Computed values

Ru3Ti2Sb (P-3m1)
functional: DFT (r2SCAN)
conventional cell volume (6 atoms): 90.48 Å³
volume per atom: 15.08 Å³

Ni2TaAl (Fm-3m)
functional: DFT (r2SCAN)
conventional cell volume (Z = 4): 209.1 Å³
volume per atom: 13.07 Å³

Pu2BiNa3S6 (C2/m)
functional: DFT (r2SCAN)
conventional cell volume (24 atoms): 574.1 Å³

Ni3NbSe5 (P21/m)
functional: r2SCAN+rVV10
conventional cell volume: 330.1 Å³
number of atoms in the cell: 18

PbSnV6 (Pm-3)
functional: DFT (PBEsol)
conventional cell volume: 119.7 Å³
number of formula units Z: 1

PdAu2 (C2/m)
functional: DFT (PBEsol)
conventional cell volume (Z = 4): 193.3 Å³

beta-KrF2 (P42/mnm)
functional: DFT (r2SCAN)
conventional cell volume (6 atoms): 121.8 Å³
volume per atom: 20.30 Å³

Rh5Ta (Cmmm)
functional: DFT (PBEsol)
conventional cell volume: 168.4 Å³
number of atoms in the cell: 12
volume per atom: 14.03 Å³

BaIr4B4 (P42/n)
functional: DFT (PBE)
conventional cell volume (Z = 2): 244.6 Å³

Ag2PbSnCl6 (R3)
functional: DFT (PBEsol)
conventional cell volume (hexagonal axes): 800.4 Å³
number of atoms in the cell: 30
volume per atom: 26.68 Å³

SnAg2MgSe4 (I-42m)
functional: MACE-MPA-0 (machine-learned potential)
conventional cell volume (16 atoms): 453.8 Å³

BeCuCsS2 (Cmme)
functional: DFT (r2SCAN)
conventional cell volume: 449.6 Å³
number of atoms in the cell: 20
volume per atom: 22.48 Å³

TaNb (Pm-3m)
functional: PET-OMat-S (machine-learned potential)
conventional cell volume: 36.53 Å³
number of formula units Z: 1
volume per atom: 18.27 Å³

GaHgCdCuSe4 (I-4)
functional: PET-OMAD-S (machine-learned potential)
conventional cell volume (Z = 2): 396.3 Å³
volume per atom: 24.77 Å³

CdPbTe2 (P3m1)
functional: PET-OMat-S (machine-learned potential)
conventional cell volume (Z = 4): 666.5 Å³

WMoNbTaSe8 (Pm)
functional: GFN1-xTB (tight binding)
remark: doubtful: it relaxed to a cell whose proportions differ from the given one's by over 8%
conventional cell volume (12 atoms): 221.7 Å³

BiAuOSe (P4/nmm)
functional: DFT (PBEsol)
conventional cell volume (8 atoms): 147.9 Å³

Cu3Pd3Sb2 (Pmm2)
functional: DFT (PBE)
conventional cell volume (Z = 1): 129.9 Å³

LiI2 (P42/mnm)
functional: r2SCAN+rVV10
conventional cell volume: 196.1 Å³
number of atoms in the cell: 6

MgSn4Te5 (I4/m)
functional: r2SCAN+rVV10
conventional cell volume: 614.8 Å³
number of atoms in the cell: 20
volume per atom: 30.74 Å³

Mo3Si5Ge (C2)
functional: DFT (r2SCAN)
conventional cell volume: 244.5 Å³
number of atoms in the cell: 18

CuLa3GeSe7 (P63)
functional: PBE0
conventional cell volume (Z = 2): 619.2 Å³

PtPdSi (P-62m)
functional: DFT (r2SCAN)
conventional cell volume: 129.7 Å³
number of atoms in the cell: 9

Ga2Ni2PdRh (P4mm)
functional: BEEF-vdW
conventional cell volume (Z = 1): 83.11 Å³